Computed values

| Crystal | Symmetry | Method | Result |
|---|---|---|---|
| cubic CoSe2 | Pa-3 | DFT-PBE | conventional cell volume 200.3 Å³; number of formula units Z 4 |
| Al2 Fe1 O6 Ru1 | R3 | MACE-MPA-0 (machine-learned potential) | conventional cell volume (hexagonal axes) 294.5 Å³; number of atoms in the cell 30; volume per atom 9.818 Å³ |
| Au2 Ho3 Mg3 Rh1 | P-62m | DFT (r2SCAN) | conventional cell volume 194.7 Å³; number of atoms in the cell 9 |
| Cd1 Ge1 Se4 Zn1 | I-4 | DFT (LDA) | conventional cell volume (Z = 2) 335.1 Å³ |
| ordered In0.75Al0.25As | Pmm2 | SevenNet-l3i5 (machine-learned potential) | conventional cell volume 224.5 Å³; number of atoms in the cell 8; volume per atom 28.07 Å³ |
| Al1 Mg1 Pt2 | I4/mmm | DFT (r2SCAN) | conventional cell volume 118.1 Å³; number of atoms in the cell 8 |
| ordered IrSb2.25As0.75 | R3 | DFT (r2SCAN) | conventional cell volume (hexagonal axes, 48 atoms) 1142 Å³ |
| Ge1 Ru5 Ti4 | P4/mmm | MACE-MPA-0 (machine-learned potential) | conventional cell volume (10 atoms) 143.5 Å³; volume per atom 14.35 Å³ |
| ScIn2Ga2N5 | Immm | DFT (r2SCAN) | conventional cell volume (20 atoms) 223.7 Å³ |
| HfZrSe4 | I41/a | SevenNet-0+D3(BJ) (machine-learned potential) | conventional cell volume 552.7 Å³; number of formula units Z 4 |
| Al1 O4 V1 | Cmcm | PET-OMat-S (machine-learned potential) | conventional cell volume (Z = 4) 270.2 Å³ |
| ScInW2N6 | Pm | HSEsol | conventional cell volume (10 atoms) 137.9 Å³ |